With GGA-PBE, we obtain for Hf8 Mg2 Re3 Rh7 in R3m a volume of the unit cell (hexagonal axes, 60 atoms) of 1023 Å³ and a volume per atom of 17.05 Å³. With PET-OMAD-S (machine-learned potential), we obtain for La1 Mg3 in Fm-3m a volume of the unit cell (16 atoms) of 416.2 Å³ and a volume per atom of 26.01 Å³. With r²SCAN, we obtain for K2PdP2 in Cmcm a volume of the unit cell of 527.6 Å³, a number of atoms in the cell of 20 and a volume per atom of 26.38 Å³. With optPBE-vdW, we obtain for Cu2ZnGa2Se5 in Cm a volume of the unit cell (20 atoms) of 465.8 Å³. With PET-OMat-S (machine-learned potential), we obtain for CuPt-ordered InGaAs2 a volume of the unit cell (hexagonal axes, 12 atoms) of 321.3 Å³ and a volume per atom of 26.77 Å³. Calculations on As2 Fe1 Sc6 in P-62m with r²SCAN yield a volume of the unit cell (Z = 1) of 179.7 Å³. Calculations on Ag1 Ba1 F1 Te1 in P4/nmm with SOGGA yield a volume of the unit cell of 187.5 Å³, a number of formula units Z of 2 and a volume per atom of 23.44 Å³. With GGA-PBE, we obtain for Cd2 S1 Te1 in R-3m a volume of the unit cell (hexagonal axes) of 297.0 Å³, a number of formula units Z of 3 and a volume per atom of 24.75 Å³. Calculations on In1 S2 Se2 Ta1 in Pm with PET-OMat-S+D3(BJ) (machine-learned potential) yield a volume of the unit cell of 137.3 Å³ and a number of formula units Z of 1. With PET-OMat-S+D3(BJ) (machine-learned potential), we obtain for Ge2 N8 Si3 Sn1 in R-3m a volume of the unit cell (hexagonal axes, 42 atoms) of 404.7 Å³ and a volume per atom of 9.635 Å³. Calculations on BeTe in F-43m with LC-ωPBE yield a volume of the unit cell (Z = 4) of 174.0 Å³. With LDA, we obtain for Pt1 Si1 W1 in Cmcm a volume of the unit cell of 173.8 Å³ and a number of formula units Z of 4.